When trigonal Tl4Sn3Se5 in P-3m1 is calculated with r2SCAN+rVV10, the formation energy is -0.43 eV per atom. When monoclinic LiMgSi3N5 in P2_1 is calculated with GGA-PBE, the formation energy is -1.06 eV per atom.